First-principles data

| Compound | Symmetry | Method | Mean free path of electrons at 300 K in r2SCAN [nm] |
|---|---|---|---|
| Na$_{2}$TaWO$_{6}$ | R$\bar{3}$ | phonons alone in r2SCAN, at 300 K | 15.5 |
| Pd$_{5}$Se$_{2}$ | C2/c | phonons alone in r2SCAN, at 300 K | 2.2 |